Simulation summary

formula, symmetry, system, functional, remark, result, expt.
CaHfIrO6, P-31c, Mössbauer hyperfine parameters of 193Ir, DFT (r2SCAN), -, Ir isomer shift relative to Ir metal 0.79 mm/s, -
lead metagermanate (PbGeO3), R-3, -, r²SCAN+rVV10, -, crystal density 7.25 g/cc; E_hull (compound itself excluded from the hull) -16 meV atom⁻¹; cohesive energy of the solid 4.83 eV atom⁻¹, PbGeO3 (phase not stated): density 6.54 g/cm³ (single crystal)
SrCaNp2O8, P2/c, -, DFT (r2SCAN), -, electron band mass 9.60 m0, -
hexagonal AuSn (0001)/cubic SiGe (110) stack, -, -, r²SCAN+rVV10, -, shortest distance across the interface 2.36 Å; interface dipole -0.76 eV, -
half-Heusler LiAlSi (110)/tetragonal CuInSe2 (110) stack, -, -, r²SCAN+rVV10, -, ideal work of separation 1.60 J m⁻²; shortest distance across the interface 2.31 Å; interface dipole -0.592 eV, -
OZr2, P4_2/mnm, -, DFT (r2SCAN), elastically unstable, stiffness coefficient c11 11.4 GPa; stiffness coefficient c12 386 GPa; stiffness coefficient c13 110 GPa; stiffness coefficient c33 302 GPa; stiffness coefficient c44 118 GPa; stiffness coefficient c66 89.4 GPa, -
LaGa2Al2, I4/mmm, "(101) surface, ending in half a plane of La over Al", DFT (r2SCAN), -, γ_surf 1.07 J m⁻², -
AsS4Tl3 fangite, -, -, r²SCAN+rVV10, -, vibrational free energy F_vib at T = 50 K 25 meV atom⁻¹; vibrational free energy F_vib at T = 100 K 16 meV atom⁻¹; vibrational free energy F_vib at T = 200 K -14 meV atom⁻¹; vibrational free energy F_vib at T = 298 K -54 meV atom⁻¹; vibrational free energy F_vib at T = 600 K -222 meV atom⁻¹; vibrational free energy F_vib at T = 1000 K -503 meV atom⁻¹, -
InPSc3, Pm-3m, -, DFT (r2SCAN), -, unscreened plasma energy of the conduction electrons 2.46 eV; ħω of the lowest plasmon 7.06 eV; solar absorptance of an opaque sample 49 %; visible light transmission (VLT) through a 10 nm film 21 %; avg. Im ε_inter for λ from 800 to 2500 nm 15, -
Cu2FeI4, I-42m, -, Boltzmann equation in r²SCAN+rVV10, -, "r2SCAN BTE coherent share of κ_lat at 300 K 3.74 %; mean relative phonon linewidth at 300 K (BTE, r2SCAN) 2.84 %", -
Ca2Ge3MgPt4, P-4m2, under biaxial strain of -2% in the (110) plane, DFT (PBEsol), -, volume per atom 18.6 A^3/atom, -
BaCuLaSSe2, Cmcm, -, r²SCAN+rVV10 shifted to the HSE06 gap, -, "static refractive index n(0) 2.51; ε∞ 6.28; refractive index at 589 nm 2.69; long-wavelength birefringence 0.067; refractive-index anisotropy at 589 nm 0.068; E_onset (direct absorption, α = 1/μm) 2.59 eV", -
Cs2SrPuO4, P2/m, -, DFT (r2SCAN), -, volume per atom 20.0 A^3/atom, -
Au8BiSr3, R3m, -, DFT (r2SCAN), -, C_abs/V of a small sphere in water (400–700 nm) 21 μm²/μm³; C_abs/V of a small sphere in water (700–1350 nm) 4.3 μm²/μm³, -
orthorhombic GdO3V, -, -, DFT (r2SCAN), not the ground state, density of electronic states g(E) within roughly 0.4 eV on either side of the Fermi level 0.379 states/eV per atom; spin polarisation in the vicinity of the Fermi level 99.92 %; largest single-site spin moment (m_max) 6.776 Bohr magnetons, -
AlB3GaN5, R3m, at 5 gigapascals, hybrid DFT (HSE06), -, length of lattice vector a 2.779 Å; lattice constant c 34.32 Å; crystal density 4.324 g/cc; average nearest-neighbor distance ⟨dNN⟩ 1.612 Å; minimum first-shell distance around B 1.496 Å; distance from B to its farthest first-shell neighbor 1.685 Å, -
CaCuPtSi2, I-4m2, under biaxial strain of -1.2% in the (001) plane, DFT (r2SCAN), -, length of lattice vector a 4.064 Å; lattice constant c 9.999 Å; crystal density 7.137 g/cc; average nearest-neighbor distance ⟨dNN⟩ 2.545 Å; minimum first-shell distance around Si 2.391 Å; distance from Si to its farthest first-shell neighbor 2.415 Å, -
Ag6Mg2Zn, P4_2/mnm, -, DFT (r2SCAN), -, ħω_p 6.30 eV; root-mean-square Fermi velocity 10.5 ×10⁵ m/s; electrical resistivity times electron MFP 14.0 ×10⁻¹⁶ Ω m²; minimum plasma frequency 5.99 eV; maximum plasma frequency 6.88 eV; product of bulk resistivity and mean free path (ρ0λ) along the optimal axis 11.6 ×10⁻¹⁶ Ω m², -
Al2LaMgPt4, R-3m, -, DFT (r2SCAN), -, unscreened plasma energy of the conduction electrons 4.84 eV; lowest principal unscreened plasma frequency 3.65 eV; ħω of the lowest plasmon 15.25 eV; −Re(ε)/Im(ε) at a wavelength of 633 nm 0.64; solar absorptance of an opaque sample 33 %; visible light transmission (VLT) through a 10 nm film 27 %, -
α-calcium pentafluoroaluminate (110), -, "terminated by F over F and F and, on the other side, terminated by F over F and Ca", DFT (r2SCAN), -, avg. surface energy γs 0.85 J m⁻²; ESS − EV (filled surface states) 1.81 eV; E_CBM − ESS (lowest unoccupied surface state) 0.55 eV; isotropic part of the mean tensile surface stress -0.1 N/m, -
F6FeSnZn, C2, -, r²SCAN+U, -, electric field gradient (EFG) Vzz at tin nuclei 2.11 ×10²¹ V/m²; asymmetry parameter of the electric field gradient at Sn 0.90, -
BiF6LiMn, P-31c, -, r²SCAN+U shifted to the HSE06 gap, -, "E_onset (direct absorption, α = 1/μm) 5.08 eV; calculated absorption threshold measured from the band-gap energy 0.21 eV; E_onset (direct absorption, α = 10/μm) 5.38 eV; direct contribution to the absorption coefficient at 589 nm 0.00 per μm; theoretical maximum power conversion efficiency of a 0.5 μm thick solar cell from direct absorption 0.0 %", -
CuHoS2, Pnma, "N on the S site (N_S), Wyckoff position 4c at (0.3, 0.25, 0.26), growth conditions giving the defect its lowest formation energy", r²SCAN with HSE06 band edges, further charges may be stable, formation energy (EF = Eg/2) 1.69 eV, -
CsRbCd2P2, P-3m1, "(11-20) surface, 8.8 Å film", mBEEF, -, CBM depth below vacuum 2.27 eV, -